Computed values

When a random solid solution of Ge₁₋ₓCₓ (x = 0.073) in Fd3̄m is calculated with DFT-r2SCAN, the ΔEf is 0.17 eV atom⁻¹.
When hole carriers in TlPt₂S₃ in P3̄m1 is calculated with HSE06 with spin–orbit coupling, the Seebeck coefficient (1e+18 cm⁻³ doping, 300 K) is 563 μV K⁻¹, the Seebeck coefficient (1e+19 cm⁻³ doping, 300 K) is 367 μV K⁻¹, the Seebeck coefficient (1e+20 cm⁻³ doping, 300 K) is 186 μV K⁻¹ and the Seebeck coefficient (1e+21 cm⁻³ doping, 300 K) is 74 μV K⁻¹.
We ran DFT-r2SCAN on MgZn3S4 in I-42m (at 300 K) and found that its frequency at 50% cumulative lattice thermal conductivity is 47 cm-1 and its frequency at 90% cumulative lattice thermal conductivity is 81 cm-1.
When Na2La2SbCl5 in I4/mmm (at 1 GPa) is calculated with rev-vdW-DF2, the atomic volume is 32.2 Å³ per atom.
We ran DFT-r2SCAN on PtAgAu in P3m1 and found that its ΔEf is -0.04 eV atom⁻¹.
We ran DFT-HSE06 on Pb₅SSeTe₃ in R3m and found that its me* is 0.15 m_e.
We ran r2SCAN+rVV10 on Cs₂CuCl₇ in I4/mmm and found that its in-plane (ab) electron effective mass is 0.44 m_e.
When ZnGaAlS₂O₂ in C2 (-2% biaxial strain in the (001) plane) is calculated with B1WC, the calculated lowest direct bandgap is 2.800 eV, the energy difference ΔE with respect to the unstrained lattice is 7.825 meV/atom and the mean in-plane stress σ∥ (positive = tensile) is -3.800 GPa.